First-principles data

DFT-r2SCAN run on CsEu(SO4)2 in P-3 finished: magnetic moment = 6.0 μB per formula unit
MS-B86bl run on MnTe2 in P63mc (remark: another spin order may be lower) finished: net magnetic moment per formula unit = 3.13 μB
r²SCAN+rVV10 run on Pb3Zn3V2TeO14 in P321 finished: magnetic moment per formula unit = 0.00 μB
DFT-r2SCAN run on MgGeP2 in I-42d finished: magnetic moment = 0.00 μB per formula unit
DFT-r2SCAN run on ZrTiAs in I4/mmm finished: magnetic moment per formula unit = 0.00 μB
DFT-HSE06 run on CdBe5Se6 in P-4m2 finished: net moment = 0.00 μB per formula unit
rSCAN run on CuAl2-type FeGe2 (remark: other calculations of this phase find no net moment) finished: net magnetic moment = 1.64 μB/formula unit
DFT-r2SCAN run on WMo2B2 in Cmmm finished: net moment per formula unit = 0.00 μB
DFT-r2SCAN run on Sr4IrRuO8 in Cmmm (remark: another spin order may be lower) finished: net magnetic moment = 3.04 μB/formula unit
LDA (VWN) run on CoFe in Cmmm finished: magnetic moment = 4.20 μB per formula unit
r²SCAN+U+rVV10 run on NiCr2O7 in P21 finished: magnetic moment = 0.00 μB per formula unit
r²SCAN+rVV10 run on Sb2Te2S in Pnma finished: net moment = 0.00 μB/formula unit
DFT-r2SCAN run on HfV3O8 in C2/m (remark: another spin order may be lower) finished: total magnetic moment per formula unit = 3.0 μB
DFT-r2SCAN run on Cs2CaTe2 in Ibam finished: magnetic moment = 0.00 μB per formula unit
HLE17 run on CuMoO4-III (remark: not the ground state) finished: net magnetic moment = 1.00 μB per formula unit
DFT-r2SCAN run on Yb2O2(SO4) in C2/c finished: total spin moment = 2.00 μB per formula unit
HSE06+D3 run on KCuBe2As2 in R-3m finished: net moment per formula unit = 0.00 μB
DFT-r2SCAN run on ScTiBe10 in P6/mmm finished: net magnetic moment per formula unit = 0.00 μB
DFT-r2SCAN run on Ni4Pd5Cu in P4/mmm (remark: the magnetic order is undecided) finished: net moment per formula unit = 4.15 μB
DFT-r2SCAN run on LaPtBiSb in P4/nmm finished: net moment = 0.00 μB per formula unit
PBE+U run on Ba2FeWO6 in I4/mmm finished: net magnetic moment = 0.00 μB/formula unit
r²SCAN+rVV10 run on I-Cu2MoS4 in I-42m finished: total magnetic moment per formula unit = 0.00 μB
DFT-r2SCAN run on LiSrSb in Pnma finished: net moment = 0.00 μB/formula unit
DFT-r2SCAN run on RaAgF6 in P-1 finished: total magnetic moment = 0.00 μB/formula unit
r²SCAN+rVV10 run on W3Se4Br2Cl2 in Cm finished: total magnetic moment = 0.00 μB/formula unit
r²SCAN+rVV10 run on CaMg2Te3 in P63/mmc finished: net moment = 0.00 μB per formula unit
DFT-r2SCAN run on YIrSn in P-62m finished: total spin moment per formula unit = 0.00 μB
DFT-PBEsol run on MnCo5Tl6 in Cmmm (remark: another spin order may be lower) finished: total magnetic moment = 7.40 μB per formula unit
DFT-PBEsol run on HfCoNiSi2 in I-4m2 (remark: doubtful) finished: net magnetic moment per formula unit = 0.43 μB
HISS run on CoPt2Ni8 in C2/m (remark: another spin order may be lower) finished: total spin moment = 9.48 μB per formula unit
DFT-r2SCAN run on SrLaAl4 in Immm finished: magnetic moment per formula unit = 0.00 μB
DFT-r2SCAN run on LiSi2BN4 in Pmn21 finished: total spin moment = 0.00 μB per formula unit